Simulation summary

Ni5SnSb (P4/mmm) was studied in PBEsol+DMFT, where its largest screened d-shell local moment in the paramagnetic phase equals 0.069 μB, its largest instantaneous d-shell magnetic moment equals 0.982 μB and its m*/m$_{band}$ equals 1.389. Within PBEsol+DMFT, Mn$_{5}$Rh (Cmmm, #65) is found to have a largest screened d-shell local moment in the paramagnetic phase of 3.511 μB and a largest instantaneous d-shell magnetic moment of 3.681 μB. Within PBEsol+DMFT, V$_{2}$Co$_{3}$Ni (C2, #5) is found to have a largest screened d-shell local moment in the paramagnetic phase of 0.387 μB, a largest instantaneous d-shell magnetic moment of 1.862 μB and a m*/m$_{band}$ of 1.551. Within PBEsol+DMFT, Pd2Co3Pt2Ni (I-4m2) (-1.5% biaxial strain in the (100) plane) is found to have a largest screened d-shell local moment in the paramagnetic phase of 1.752 μB and a largest instantaneous d-shell magnetic moment of 1.956 μB. Within PBEsol+DMFT, a two-dimensional crystal of MnTa$_{2}$S$_{6}$ (C2/m, #12) (2-layer-thick film) is found to have a largest screened d-shell local moment in the paramagnetic phase of 1.429 μB, a largest instantaneous d-shell magnetic moment of 2.148 μB and a m*/m$_{band}$ of 2.755. LiTiPt$_{2}$ (P4/mmm, #123) was studied in PBEsol+DMFT, where its largest screened d-shell local moment in the paramagnetic phase equals 0.136 μB, its largest instantaneous d-shell magnetic moment equals 1.551 μB and its m*/m$_{band}$ equals 1.107. CaB$_{2}$TiO$_{6}$ (R$\bar{3}$c, #167) (same cell size and shape as CaB$_{2}$HfO$_{6}$) was studied in PBEsol+DMFT, where its largest screened d-shell local moment in the paramagnetic phase equals 0.000 μB and its largest instantaneous d-shell magnetic moment equals 1.145 μB. Cr$_{3}$N$_{2}$ (R$\bar{3}$m, #166) was studied in PBEsol+DMFT, where its largest screened d-shell local moment in the paramagnetic phase equals 0.305 μB, its largest instantaneous d-shell magnetic moment equals 1.962 μB and its m*/m$_{band}$ equals 1.396.